tetragonal Al1 Fe1 Ga1 (P4/nmm) by r²SCAN => conventional cell volume 78.18 Å³, number of atoms in the cell 6
tetragonal Ba1 Mn1 Sb2 (I4/mmm) by MACE-MPA-0 (machine-learned potential) => unit-cell volume 492.4 Å³, number of atoms in the cell 16, volume per atom 30.77 Å³
orthorhombic Cd5 Cu1 (Cmmm) by r²SCAN => unit-cell volume (Z = 2) 235.3 Å³, volume per atom 19.60 Å³
rhombohedral Ag2 Ba1 Rh1 (R3̄m) by MACE-MPA-0 (machine-learned potential) => volume of the unit cell (hexagonal axes, 12 atoms) 311.9 Å³